DFT results

At the vdW-DF-C09 level, WTaO4 in #187 shows a unit-cell volume of 70.02 Å³ and a number of atoms in the cell of 6.
According to HSE, LaLuZrGa2 in I-4m2 has a unit-cell volume of 251.8 Å³ and a number of atoms in the cell of 10.
According to r²SCAN, silicon dioxide in #122 has a unit-cell volume (12 atoms) of 179.3 Å³ and a volume per atom of 14.94 Å³.
According to r²SCAN, Al4NP2As in #25 has a unit-cell volume (8 atoms) of 142.8 Å³.
At the HSE level, FePt2Mn in #47 (remark: not the ground state; doubtful: it relaxed to a cell whose proportions differ from the given one's by over 8%) shows a unit-cell volume of 59.05 Å³ and a number of formula units Z of 1.
At the r2SCAN+SOC level, Mg2AuIn in #225 shows a unit-cell volume (16 atoms) of 311.6 Å³ and a volume per atom of 19.48 Å³.
According to PBEsol+D3(BJ), rocksalt zinc(II) oxide has a unit-cell volume of 74.96 Å³, a number of formula units Z of 4 and a volume per atom of 9.370 Å³.
At the r2SCAN+rVV10 level, KMgBr3 in #63 shows a unit-cell volume of 550.4 Å³ and a number of atoms in the cell of 20.
According to r²SCAN, LaYGa2O6 in #70 has a unit-cell volume of 4173 Å³, a number of atoms in the cell of 320 and a volume per atom of 13.04 Å³.
At the HSEsol level, NaAgGa2Te4 in #119 shows a unit-cell volume (Z = 2) of 478.2 Å³ and a volume per atom of 29.89 Å³.
According to HSEsol, Ba3SbBO3 in #194 has a unit-cell volume of 382.9 Å³ and a number of atoms in the cell of 16.
At the PET-OMat-S (machine-learned potential) level, TaNb2W3C3 in #156 shows a unit-cell volume of 120.6 Å³ and a number of formula units Z of 1.